| Crystal | Symmetry | Method | Remark | Result |
|---|---|---|---|---|
| LaNa$_2$S$_4$Y | P2/m | DFT-PBEsol | - | cell volume V (8 atoms) 187.5 Å³ |
| In2Ga2AlAs5 | I-4m2 | SCAN+rVV10 | - | cell volume V 493.4 Å³; number of formula units Z 2; volume per atom 24.67 Å³ |
| AgCuGa2Te3S | Cm | DFT-HSE06 | - | unit-cell volume (Z = 2) 427.0 Å³ |
| AlIrZnZr | F$\bar{4}$3m | DFT-r2SCAN | - | cell volume (16 atoms) 254.7 Å³; volume per atom 15.92 Å³ |
| Rh$_2$V | Fmmm | DFT-r2SCAN | - | volume of the conventional unit cell (12 atoms) 162.7 Å³; volume per atom 13.55 Å³ |
| CNZr$_6$ | P312 | DFT-r2SCAN | - | volume of the unit cell 149.9 Å³; number of atoms in the cell 8 |
| KNO3 phase IV | Pnma | DFT-PBE | doubtful: it relaxed to a cell whose proportions differ from the given one's by over 8% | volume of the conventional unit cell 330.8 Å³; number of atoms in the cell 20 |
| Cd$_8$GaSi | P1 | DFT-HSE06 | - | volume of the unit cell 220.0 Å³; number of atoms in the cell 10 |
| Zn2Ca2SiGe | P-6m2, no. 187 | PET-OMAD-S (machine-learned potential) | - | unit cell volume 123.9 Å³; number of atoms in the cell 6 |
| ordered In$_{0.8}$Al$_{0.2}$Sb | Imm2 | HSE03 | - | volume of the unit cell (20 atoms) 679.7 Å³ |
| CAsOF7 | P-1, #2 | rev-vdW-DF2 | - | volume of the unit cell (20 atoms) 275.4 Å³ |
| MgTe | P6$_4$22 | DFT-PBE | - | volume of the unit cell 182.6 Å³; number of atoms in the cell 6; volume per atom 30.43 Å³ |